[HSE] La3BeAlO7 (P63, no. 173): calculated band gap = 6.1 eV
[r²SCAN] crystalline WYC2 electrode on Al2O3 (remark: a learned potential made the glass; this method failed its lab check): effective work function = 3.778 eV
[r2SCAN+rVV10] amorphous Hf–Al–Si–O (17.8 at.% Hf, 13.9 at.% Al, 3.9 at.% Si and 64.3 at.% O) (remark: a learned potential made the glass): electronic dielectric constant = 3.55, static dielectric constant = 14.3
[HSE] MgCd2Hg2Se5 (I-4m2), -3.6% uniaxial strain along [110]: mean transverse strain = 1.507 %
[r2SCAN with HSE06 band edges] NiAs-type BaO, interstitial O (O_i): emission width at 300 K (electron capture at charge -1) = 0.72 eV
[rVV10] Ti2Mo2S5Te3 (P3m1), +0.75% uniaxial strain along [1-100]: lowest optical phonon at the zone centre (negative if imaginary) = 13.90 cm⁻¹
[r²SCAN] SrCa2V2O8 (R-3m, no. 166): gap slope with pressure = 5.4 meV/GPa, calculated gap slope with log volume = -0.51 eV, calculated least direct gap slope with log volume = -1.02 eV, hydrostatic bulk modulus = 93.4 GPa
[r2SCAN+rVV10] Ba2GaSbN (P21/m, no. 11): field gradient Vzz (Ga) = -11.2 ×10²¹ V/m², field gradient's asymmetry (Ga) = 0.29, quadrupole coupling size (Ga) = 46.5 MHz, highest NQR line (Ga) = 23.6 MHz, field gradient Vzz (Sb) = -18.7 ×10²¹ V/m², field gradient's asymmetry (Sb) = 0.63
[r2SCAN+rVV10] La3BiSe2 (P-3m1): bulk modulus = 67 GPa
[r2SCAN+rVV10] K2HgZn2Br6 (P-1, no. 2): field gradient Vzz (K) = 0.86 ×10²¹ V/m², field gradient's asymmetry (K) = 0.73, quadrupole coupling size (K) = 1.25 MHz, highest NQR line (K) = 0.680 MHz, field gradient Vzz (Zn) = -5.52 ×10²¹ V/m², field gradient's asymmetry (Zn) = 0.79
[r²SCAN] La2Rh3Si (R-3m, no. 166): interband ε2 (3 eV) = 16, interband ε2 (5 eV) = 10
[r2SCAN, under hydrostatic pressure] MnAlSi (P4/nmm, no. 129): bulk modulus under hydrostatic pressure = 186 GPa